Calculated properties

Calculations on SiC₃ [C2/m] with HSE06, on the structure from r2SCAN yield a HSE06 electronic dielectric constant of 4.24.

With HSE06, on the structure from r2SCAN, we obtain for ordered In₁.₅Ga₀.₅O₃ [R3̄] a HSE06 electronic dielectric constant of 3.98.